{"compound": "Li2GaAlS4 (lithium gallium aluminum sulfide)", "space_group": "No. 82", "method": "HSE", "calculated least direct gap [eV]": 4.57, "calculated band gap with spin-orbit coupling [eV]": 4.57}
{"compound": "Ca2TaMoO6 (calcium tantalum molybdenum oxide)", "space_group": "No. 11", "method": "HSE", "calculated least direct gap [eV]": 2.48}
{"compound": "Rb2MgFeH6 (rubidium magnesium iron hydride)", "space_group": "No. 164", "system": "at 300 K", "method": "r²SCAN", "cubic forces at classical thermal displacements percent of harmonic": 20}
{"compound": "Ba2GeSe4", "space_group": "P21/m", "method": "r2SCAN+rVV10", "elastic constant (C46) [GPa]": -2.7}
{"compound": "Lu3Se2S", "space_group": "Immm", "system": "on the lattice of Sc3Se2S", "method": "GGA-PBEsol", "density of states within about 0.2 eV of the Fermi level [states/eV per atom]": 0.385}
{"compound": "β-As2Te3", "system": "+1.6% biaxial strain in the (0001) plane", "method": "r2SCAN+rVV10", "energy relative to the unstrained cell [meV/atom]": 3.904, "mean in-plane stress, positive in tension [GPa]": 1.371}
{"compound": "film of cubic AcH2(111) on orthorhombic CaAg(010)", "method": "r2SCAN+rVV10", "work of separation [J/m²]": 0.831, "shortest distance across [Å]": 2.31, "contact potential [eV]": -0.251}
{"compound": "Cu2HgIn2S5 (copper mercury indium sulfide)", "space_group": "No. 20", "system": "neutral copper vacancy (VCu), Cu-rich", "method": "r²SCAN", "defect formation energy [eV]": 0.77}
{"compound": "Na2Ti6O13", "space_group": "C2/m", "method": "revPBE+D3", "calculated least direct gap [eV]": 3.09, "measured": "band gap = 3.5 eV (powder)"}
{"compound": "NiVSe4 (nickel vanadium selenide)", "space_group": "No. 10", "method": "r2SCAN+rVV10", "site moments (Ni) [μB]": 0.37, "site moments (V) [μB]": 1.30}
{"compound": "KVO2(SO4)", "space_group": "No. 19", "system": "at 300 K", "method": "r²SCAN", "frequency below which heat is carried (50%) [cm-1]": 60, "frequency below which heat is carried (90%) [cm-1]": 721}
{"compound": "BeHg3S4 (beryllium mercury sulfide)", "space_group": "No. 215", "system": "at 2 GPa", "method": "HSE06+BSE", "median energy of the optical transitions [eV]": 4.680}
{"compound": "GeAt4O12", "space_group": "P-1", "system": "interstitial H, in equilibrium with the phases into which the crystal would decompose", "method": "r2SCAN with HSE06 band edges", "formation energy with Fermi level at valence band top (charge +1) [eV]": -1.55, "formation energy with Fermi level at valence band top (charge 0) [eV]": 0.65, "formation energy with Fermi level at valence band top (charge -1) [eV]": 3.12}
{"compound": "NaAlP2S6", "space_group": "No. 43", "method": "r²SCAN", "remark": "signs depend on the cell's orientation", "second-harmonic coefficient (d33) [pm/V]": 3.89, "second-harmonic coefficient (d31) [pm/V]": -2.55, "second-harmonic coefficient (d32) [pm/V]": 0.73}
{"compound": "LiOsGe4", "space_group": "I4/mcm", "method": "r²SCAN", "bulk modulus [GPa]": 104}
{"compound": "FeTiTe3 (iron titanium telluride)", "space_group": "No. 11", "method": "r2SCAN+rVV10", "calculated band gap [eV]": 0.09}
{"compound": "SrGeF6", "space_group": "No. 166", "method": "PBEsol+U", "lowest optical phonon at the zone centre (negative if imaginary) [cm⁻¹]": -27.55, "mean electronic relative permittivity": 2.346, "long-wavelength refractive index (mean over directions)": 1.532, "birefringence (extraordinary less ordinary index)": 0.035}
{"compound": "LaSc3InN5", "space_group": "P1", "method": "r²SCAN", "net moment [μB per atom]": 0.00}
{"compound": "Li3CuFe2O6 (lithium copper iron oxide)", "space_group": "No. 12", "method": "r2SCAN+U", "electrons per atom (filled shells, Cu 3d)": 9.0, "band centre from the valence band top (filled shells, Cu 3d) [eV]": -4.96, "electrons per atom (filled shells, Fe 3d)": 5.7, "band centre from the valence band top (filled shells, Fe 3d) [eV]": -5.77, "electrons per atom (filled shells, O 2p)": 5.2, "band centre from the valence band top (filled shells, O 2p) [eV]": -2.86}
{"compound": "CaCu5V2O12 (calcium copper vanadium oxide)", "space_group": "No. 3", "system": "(101) surface plane", "method": "r²SCAN", "remark": "perhaps lowered by a distortion", "surface energy [J/m²]": 0.68}
{"compound": "Sn3SeS2", "space_group": "P-3m1", "method": "HSE06 + SOC", "undoped Seebeck coefficient with scattering by density of states (900 K) [μV/K]": 16}
{"compound": "Al4GeHfO10", "space_group": "Amm2", "system": "at 2.5 GPa", "method": "r²SCAN", "lowest optical phonon at the zone centre (negative if imaginary) [cm⁻¹]": 123.9}
{"compound": "V4SiGe3", "space_group": "No. 146", "method": "GGA-PBEsol", "calculated band gap [eV]": 0.00}
{"compound": "CsNa8B21O36", "space_group": "No. 82", "system": "cesium vacancy (VCs), in the growth that favours it most", "method": "r2SCAN with HSE06 band edges", "remark": "further charges may be stable", "formation energy with Fermi level in mid gap [eV]": 0.57}
{"compound": "Gd3RuO7", "space_group": "Cmcm", "method": "r²SCAN", "elastic constant (C44) [GPa]": 68.7, "elastic constant (C55) [GPa]": 101, "elastic constant (C66) [GPa]": 84.1}
{"compound": "Cs2Ba3(P2O7)2", "space_group": "No. 19", "method": "HSE", "energy of formation [eV per atom]": -2.74}
{"compound": "BiMg2AlO6 (bismuth magnesium aluminum oxide)", "space_group": "No. 146", "system": "hole transport", "method": "r2SCAN + SOC", "Seebeck coefficient at 300 K (doping 1e+18 per cm³) [μV/K]": 767, "Seebeck coefficient at 300 K (doping 1e+19 per cm³) [μV/K]": 569, "Seebeck coefficient at 300 K (doping 1e+20 per cm³) [μV/K]": 371, "Seebeck coefficient at 300 K (doping 1e+21 per cm³) [μV/K]": 182}
{"compound": "Rb-Na-Tl-Bi compound RbNaTlBi", "space_group": "No. 160", "method": "r2SCAN+rVV10", "mean Bader charge (Rb) [e]": 0.73, "mean Bader charge (Na) [e]": 0.78, "mean Bader charge (Tl) [e]": -0.20, "mean Bader charge (Bi) [e]": -1.31}
{"compound": "Cu2InMnSe4 (copper indium manganese selenide)", "space_group": "No. 121", "system": "magnesium-for-indium substitution (MgIn), 1 in 4", "method": "GGA-PBEsol", "density of states within about 0.4 eV of the Fermi level [states/eV per atom]": 0.349, "spin polarisation near the Fermi level [%]": 74.79, "net spin moment of the cell [μB]": 15, "largest spin moment on one atom [μB]": 3.744}
{"compound": "V4SeS3Te4", "space_group": "No. 8", "method": "r2SCAN+D3(BJ)", "density [g/cm³]": 5.620, "mean distance to the nearest neighbour [Å]": 2.454, "lattice constant a [Å]": 12.22, "lattice constant b [Å]": 6.859, "lattice constant c [Å]": 8.445, "β of the conventional cell [°]": 132.0}
{"compound": "Ni-In compound NiIn2", "space_group": "No. 225", "method": "SevenNet-l3i5 (machine-learned potential)", "longitudinal speed of sound in a polycrystal [km/s]": 3.674, "transverse speed of sound in a polycrystal [km/s]": 1.678, "elastic Debye temperature [K]": 206.4}
{"compound": "Mg-La-Cu compound MgLa2Cu2", "space_group": "No. 127", "method": "HSE", "calculated band gap [eV]": 0.00}